DFT results

MgNbPt2 [Cmmm, #65] by LDA -> cell volume V (Z = 2) 122.6 Å³, volume per atom 15.32 Å³
IrRu3O8 [Immm] by vdW-DF3-opt2 -> cell volume V 253.1 Å³, number of formula units Z 2
BaCuAs [P-6m2, #187] by PET-OMat-S (machine-learned potential) -> cell volume V (Z = 1) 76.94 Å³
Sr3HfTi2O9 [P4/mmm, #123] by MACE-MPA-0 (machine-learned potential) -> cell volume V 194.2 Å³, number of atoms in the cell 15
NiCu3 [P4/mmm, #123] by r2SCAN+rVV10 -> cell volume V (Z = 1) 44.00 Å³
Fr2KYCl6 [C2/m] by r2SCAN0 -> cell volume V 704.2 Å³, number of atoms in the cell 20
ZrMo3 [Pm-3n, #223] by r²SCAN -> cell volume V 138.8 Å³, number of atoms in the cell 8
ZrHfN [Pmn21, #31] by GGA-PBE -> cell volume V 94.96 Å³, number of formula units Z 2
Nd2SbTe3 [P4mm, #99] by r2SCAN+rVV10 -> cell volume V 723.6 Å³, number of atoms in the cell 24
Mn2GeO6 [P42/mnm, #136] by r2SCAN+U -> cell volume V 167.2 Å³, number of formula units Z 2
NbO2 (niobium(IV) oxide) [Fm-3m, #225] by MACE-MPA-0 (machine-learned potential) -> cell volume V (12 atoms) 129.1 Å³
Cu2BiAlSe4 [I-42m, #121] by HSE -> cell volume V (16 atoms) 397.8 Å³, volume per atom 24.86 Å³
Li2PdAl [F-43m] by r²SCAN -> cell volume V (16 atoms) 223.2 Å³
Th5Tc3 [P63/mcm, #193] by GGA-PBEsol -> cell volume V (Z = 2) 387.5 Å³
Ba3GeO [I4/mcm] by SG4 -> cell volume V (Z = 4) 593.7 Å³
BaPtP [P21/c, #14] by r2SCAN+rVV10 -> cell volume V 297.4 Å³, number of atoms in the cell 12, volume per atom 24.78 Å³
cubic SrZrO3 [Pm-3m] by rigid-ion Morse (force field) -> cell volume V 71.92 Å³, number of atoms in the cell 5
CsBaCl3 [Pnma, #62] by r2SCAN+rVV10 -> cell volume V 686.8 Å³, number of formula units Z 4
Li5CuO2(O2)3 [Amm2] by GGA-PBE -> cell volume V (Z = 2) 259.3 Å³
Ca2ScMgO [P4/mmm] by r²SCAN -> cell volume V (Z = 1) 113.4 Å³
TaW4 [I4/m, #87] by GGA-PBEsol -> cell volume V (10 atoms) 160.1 Å³, volume per atom 16.01 Å³
CeScSi [I4/mmm] by mBEEF (remark: doubtful: the cell isn't fully relaxed) -> cell volume V (12 atoms) 294.5 Å³, volume per atom 24.54 Å³
Ra2U2O7 [Cmcm] by r2SCAN+U -> cell volume V 812.2 Å³, number of formula units Z 4
Na3(CN2)(N3) [P-1, #2] by r2SCAN+rVV10 -> cell volume V (9 atoms) 126.2 Å³